DFT results

r2SCAN predicts that Ir2 Pt1 V3 [P4/mmm] has a ratio of absorption cross-section to particle volume for a small sphere suspended in water at wavelengths of 400 to 700 nm of 8.0 μm²/μm³ and a ratio of absorption cross-section to particle volume for a small sphere suspended in water at wavelengths of 700 to 1350 nm of 3.5 μm²/μm³. r2SCAN gives Ir1 Y1 Zr1 [P-62m] a ratio of absorption cross-section to particle volume for a small sphere suspended in water at wavelengths of 400 to 700 nm of 14 μm²/μm³ and a ratio of absorption cross-section to particle volume for a small sphere suspended in water at wavelengths of 700 to 1350 nm of 6.4 μm²/μm³. r2SCAN gives Hf4C3N [R-3m] a ratio of absorption cross-section to particle volume for a small sphere suspended in water at wavelengths of 400 to 700 nm of 13 μm²/μm³ and a ratio of absorption cross-section to particle volume for a small sphere suspended in water at wavelengths of 700 to 1350 nm of 13 μm²/μm³. r2SCAN predicts that AlB2-type ZrB2 [P6/mmm] has a ratio of absorption cross-section to particle volume for a small sphere suspended in water at wavelengths of 400 to 700 nm of 14 μm²/μm³ and a ratio of absorption cross-section to particle volume for a small sphere suspended in water at wavelengths of 700 to 1350 nm of 4.7 μm²/μm³. r2SCAN gives ordered Mg0.7Zn0.3 [C2/m] a ratio of absorption cross-section to particle volume for a small sphere suspended in water at wavelengths of 400 to 700 nm of 5.9 μm²/μm³ and a ratio of absorption cross-section to particle volume for a small sphere suspended in water at wavelengths of 700 to 1350 nm of 1.6 μm²/μm³. r2SCAN gives Cu2 La1 Sc1 Si2 [P-3m1] a ratio of absorption cross-section to particle volume for a small sphere suspended in water at wavelengths of 400 to 700 nm of 16 μm²/μm³ and a ratio of absorption cross-section to particle volume for a small sphere suspended in water at wavelengths of 700 to 1350 nm of 6.3 μm²/μm³. r²SCAN+U predicts that CaScCr2O8 [I-4m2] has a ratio of absorption cross-section to particle volume for a small sphere suspended in water at wavelengths of 400 to 700 nm of 2.7 μm²/μm³ and a ratio of absorption cross-section to particle volume for a small sphere suspended in water at wavelengths of 700 to 1350 nm of 0.22 μm²/μm³. r2SCAN predicts that MnNiCuAl [F-43m] has a ratio of absorption cross-section to particle volume for a small sphere suspended in water at wavelengths of 400 to 700 nm of 24 μm²/μm³ and a ratio of absorption cross-section to particle volume for a small sphere suspended in water at wavelengths of 700 to 1350 nm of 6.6 μm²/μm³. r2SCAN predicts that As3 Sc6 Se2 Te1 [C2/m] has a ratio of absorption cross-section to particle volume for a small sphere suspended in water at wavelengths of 400 to 700 nm of 12 μm²/μm³ and a ratio of absorption cross-section to particle volume for a small sphere suspended in water at wavelengths of 700 to 1350 nm of 14 μm²/μm³. r2SCAN predicts that Mg1 P1 Pd1 [P-62m] has a ratio of absorption cross-section to particle volume for a small sphere suspended in water at wavelengths of 400 to 700 nm of 13 μm²/μm³ and a ratio of absorption cross-section to particle volume for a small sphere suspended in water at wavelengths of 700 to 1350 nm of 15 μm²/μm³. r2SCAN gives Au2 Ga4 Pd1 [C2/m] a ratio of absorption cross-section to particle volume for a small sphere suspended in water at wavelengths of 400 to 700 nm of 13 μm²/μm³ and a ratio of absorption cross-section to particle volume for a small sphere suspended in water at wavelengths of 700 to 1350 nm of 3.2 μm²/μm³. r2SCAN predicts that Al4 Pd1 Rh1 [C2/m] has a ratio of absorption cross-section to particle volume for a small sphere suspended in water at wavelengths of 400 to 700 nm of 11 μm²/μm³ and a ratio of absorption cross-section to particle volume for a small sphere suspended in water at wavelengths of 700 to 1350 nm of 4.2 μm²/μm³. r2SCAN gives Ca1 Ge2 Rh1 [Immm] a ratio of absorption cross-section to particle volume for a small sphere suspended in water at wavelengths of 400 to 700 nm of 20 μm²/μm³ and a ratio of absorption cross-section to particle volume for a small sphere suspended in water at wavelengths of 700 to 1350 nm of 7.1 μm²/μm³. r2SCAN predicts that Ca3PdPt8 [R3m] has a ratio of absorption cross-section to particle volume for a small sphere suspended in water at wavelengths of 400 to 700 nm of 18 μm²/μm³ and a ratio of absorption cross-section to particle volume for a small sphere suspended in water at wavelengths of 700 to 1350 nm of 4.0 μm²/μm³. r2SCAN gives As1 La2 Pd6 [C2/m] a ratio of absorption cross-section to particle volume for a small sphere suspended in water at wavelengths of 400 to 700 nm of 16 μm²/μm³ and a ratio of absorption cross-section to particle volume for a small sphere suspended in water at wavelengths of 700 to 1350 nm of 5.7 μm²/μm³. r2SCAN predicts that Ag1 Ca1 Mg11 [C2/m] has a ratio of absorption cross-section to particle volume for a small sphere suspended in water at wavelengths of 400 to 700 nm of 9.6 μm²/μm³ and a ratio of absorption cross-section to particle volume for a small sphere suspended in water at wavelengths of 700 to 1350 nm of 2.4 μm²/μm³. r2SCAN predicts that Ba1 Ca1 Pd1 [P21/m] has a ratio of absorption cross-section to particle volume for a small sphere suspended in water at wavelengths of 400 to 700 nm of 34 μm²/μm³ and a ratio of absorption cross-section to particle volume for a small sphere suspended in water at wavelengths of 700 to 1350 nm of 6.6 μm²/μm³. r2SCAN predicts that Ca2 Ir1 Sr1 [Cmcm] has a ratio of absorption cross-section to particle volume for a small sphere suspended in water at wavelengths of 400 to 700 nm of 26 μm²/μm³ and a ratio of absorption cross-section to particle volume for a small sphere suspended in water at wavelengths of 700 to 1350 nm of 7.6 μm²/μm³. r2SCAN gives Y2InAl2 [Cmmm] a ratio of absorption cross-section to particle volume for a small sphere suspended in water at wavelengths of 400 to 700 nm of 12 μm²/μm³ and a ratio of absorption cross-section to particle volume for a small sphere suspended in water at wavelengths of 700 to 1350 nm of 4.7 μm²/μm³. r2SCAN gives Mn1 Mo1 Nb1 W1 [F-43m] a ratio of absorption cross-section to particle volume for a small sphere suspended in water at wavelengths of 400 to 700 nm of 8.0 μm²/μm³ and a ratio of absorption cross-section to particle volume for a small sphere suspended in water at wavelengths of 700 to 1350 nm of 2.2 μm²/μm³. r2SCAN gives Cu1 Sr2 Zn3 [Fmmm] a ratio of absorption cross-section to particle volume for a small sphere suspended in water at wavelengths of 400 to 700 nm of 30 μm²/μm³ and a ratio of absorption cross-section to particle volume for a small sphere suspended in water at wavelengths of 700 to 1350 nm of 7.1 μm²/μm³. r2SCAN predicts that B1 La2 Pd8 [Amm2] has a ratio of absorption cross-section to particle volume for a small sphere suspended in water at wavelengths of 400 to 700 nm of 15 μm²/μm³ and a ratio of absorption cross-section to particle volume for a small sphere suspended in water at wavelengths of 700 to 1350 nm of 4.7 μm²/μm³. r2SCAN predicts that SrPdCuSb2 [P4/nmm] has a ratio of absorption cross-section to particle volume for a small sphere suspended in water at wavelengths of 400 to 700 nm of 18 μm²/μm³ and a ratio of absorption cross-section to particle volume for a small sphere suspended in water at wavelengths of 700 to 1350 nm of 11 μm²/μm³. r²SCAN+rVV10 gives Ba3 Bi4 Pd2 [C2/m] a ratio of absorption cross-section to particle volume for a small sphere suspended in water at wavelengths of 400 to 700 nm of 15 μm²/μm³ and a ratio of absorption cross-section to particle volume for a small sphere suspended in water at wavelengths of 700 to 1350 nm of 3.8 μm²/μm³.